First-principles data

r2SCAN predicts that the (110) surface of CuAl8 (I4/mmm) has a surface energy γ of 1.09 J/m^2.
r²SCAN+U predicts that VW₄O₁₂ (Fmmm) has a ΔEf of -2.12 eV per atom.
Hartree-Fock predicts that SnHfO₃ (P2₁/m) has a calculated band gap of 7.52 eV.
r2SCAN predicts that Sc2Zr3C4 (C2/m) has a local magnetic moment on Sc of 0.04 Bohr magnetons.